First-principles data

crystal, space group, method, remark, result
tetragonal ordered AlP0.25As0.75, I-42m, DFT-r2SCAN, -, conventional cell volume (16 atoms) 355.8 Å³
triclinic Se3S5, P1, r2SCAN+D3(BJ), -, unit cell volume 209.4 Å³; number of formula units Z 1; volume per atom 26.17 Å³
MgHgSe2, I-42d, r2SCANh, -, volume of the conventional unit cell 442.2 Å³; number of formula units Z 4
Mo4TiN5, R-3m, DFT-PBEsol, -, "unit cell volume (hexagonal axes, 30 atoms) 291.0 Å³"
TiMo3CN3, P3m1, DFT-PBE, -, volume of the unit cell 162.5 Å³; number of atoms in the cell 16
tetragonal VZrC2, P4/mmm, SevenNet-l3i5 (machine-learned potential), -, conventional cell volume (Z = 1) 45.12 Å³
monoclinic AlSc2N3, C2/m, SevenNet-0 (machine-learned potential), -, conventional cell volume 253.6 Å³; number of atoms in the cell 24
monoclinic Pd6Fe3Cr, P2_1/m, DFT-r2SCAN, -, cell volume V (20 atoms) 285.4 Å³
rhombohedral Al2Ga3As4Sb, R3m, PET-OMAD-S (machine-learned potential), -, unit-cell volume (hexagonal axes) 716.6 Å³; number of formula units Z 3
cubic ordered Mg0.25Cd0.75O, Pm-3m, DFT-PBEsol, -, conventional cell volume (8 atoms) 99.03 Å³
Ga2AlP2As, P3m1, DFT-r2SCAN, -, conventional cell volume (Z = 1) 126.9 Å³; volume per atom 21.15 Å³
hexagonal ordered Ta0.5Nb0.5N, P-6, SevenNet-0 (machine-learned potential), -, unit cell volume (12 atoms) 140.4 Å³
trigonal ZnCuO2, P3m1, DFT-PBEsol, -, unit cell volume 46.11 Å³; number of formula units Z 1
tetragonal Cd2Cs2IBr5, I422, r2SCAN+rVV10, -, cell volume V 686.6 Å³; number of formula units Z 2
Mn2GeSe5, P3m1, r2SCAN+rVV10, -, volume of the unit cell 171.1 Å³; number of atoms in the cell 8
tetragonal NiIr2Fe, P4/mmm, SevenNet-l3i5 (machine-learned potential), not the ground state, unit-cell volume (4 atoms) 50.78 Å³
trigonal BiTeI, P3m1, r2SCAN+D4, -, unit cell volume 117.1 Å³; number of formula units Z 1
orthorhombic Ni4Ru5Nb3, Pmmm, HISS, -, cell volume (Z = 1) 157.3 Å³
chalcopyrite CdSnP2, I-42d, MS1, -, conventional cell volume 412.8 Å³; number of formula units Z 4
rhombohedral Cd4PbS5, R3m, DFT-PBEsol, -, unit cell volume (hexagonal axes) 794.2 Å³; number of atoms in the cell 30
orthorhombic TiZr2N4, Pnma, DFT-r2SCAN, -, unit cell volume 325.6 Å³; number of formula units Z 4
SrPtSbAs, Cm, DFT-PBEsol, -, volume of the conventional unit cell 769.4 Å³; number of atoms in the cell 32
MgIn3, I4/mmm, DFT-r2SCAN, -, unit cell volume 194.7 Å³; number of atoms in the cell 8; volume per atom 24.34 Å³
orthorhombic Os5Mn2Re, Amm2, DFT-r2SCAN, -, unit cell volume (Z = 2) 218.4 Å³
orthorhombic KCN, Pmmn, BLYP, -, cell volume 147.0 Å³; number of atoms in the cell 6
TiCu2Si2, I4/mmm, DFT-r2SCAN, -, unit cell volume 134.3 Å³; number of formula units Z 2
tetragonal Sc2SbSe, P4/mmm, SCAN, -, unit cell volume 91.28 Å³; number of atoms in the cell 4
monoclinic Ni4GeSi3, Pm, MACE-MPA-0 (machine-learned potential), -, conventional cell volume 99.75 Å³; number of formula units Z 1; volume per atom 12.47 Å³
In3Al3P2Sb4, P3m1, DFT-r2SCAN, -, cell volume (12 atoms) 348.6 Å³
GaPN2, Cc, DFT-HSE06, -, unit cell volume (Z = 4) 212.6 Å³
trigonal PtSn2Zr2S10, P-3m1, HSE06+D3(BJ), -, unit cell volume (Z = 1) 309.9 Å³
Pb2STe, Cmmm, PET-OMat-S (machine-learned potential), -, cell volume (32 atoms) 996.0 Å³